DFT results

Crystal & Space group & Functional & Remark & Result \\
\hline
HoCdMnScO$_6$ & Pm, monoclinic & r²SCAN+U & - & cell volume (20 atoms) 224.6 Å³; volume per atom 11.23 Å³ \\
ZrGa2-type TiAl$_2$ & - & GGA-PBEsol & - & unit cell volume 186.8 Å³; number of formula units Z 4 \\
Cu$_{16}$ScAl$_{15}$Se$_{24}$S$_8$ & P1, triclinic & B3LYP & - & conventional cell volume 1419 Å³; number of formula units Z 1; volume per atom 22.17 Å³ \\
Ba2SrWS6 & C2/m & SG4 & - & cell volume (Z = 2) 514.1 Å³; volume per atom 25.71 Å³ \\
RbAu$_5$ & P6/mmm, hexagonal & r²SCAN & - & unit cell volume (Z = 1) 131.9 Å³ \\
K$_4$BeP$_2$ & R$\bar{3}$m, rhombohedral & GGA-PBEsol & - & unit-cell volume (hexagonal axes) 650.3 Å³; number of atoms in the cell 21 \\
InGa$_2$N$_2$As & P3m1, trigonal & GGA-PBEsol & - & unit-cell volume (6 atoms) 96.92 Å³ \\
YAgSeTe & R$\bar{3}$m, rhombohedral & PET-OMat-S (machine-learned potential) & - & unit cell volume (hexagonal axes, Z = 6) 661.2 Å³; volume per atom 27.55 Å³ \\
TlHCl$_2$ & P2$_1$/m, monoclinic & BEEF-vdW & doubtful: it relaxed to a cell whose proportions differ from the given one's by over 8% & unit cell volume (Z = 2) 246.1 Å³ \\
thallium arsenic selenide & R3m, rhombohedral & MACE-MPA-0 (machine-learned potential) & - & unit cell volume (hexagonal axes) 666.4 Å³; number of formula units Z 3; volume per atom 31.73 Å³ \\
LaCoRh & Imma, orthorhombic & HISS & not the ground state; doubtful & cell volume 227.8 Å³; number of atoms in the cell 12 \\
RuNiAl & P3m1, trigonal & r²SCAN & doubtful & unit cell volume (6 atoms) 78.28 Å³ \\